Calculated properties

1. TiVCl6 (P-31m): r2SCAN+SOC magnetic anisotropy energy 0.036 meV per magnetic atom
2. B₇Co₁₂Y₂ (P6̄, hexagonal): r2SCAN+SOC magnetic anisotropy energy -0.16 meV per magnetic atom, spin magnetisation 0.11 T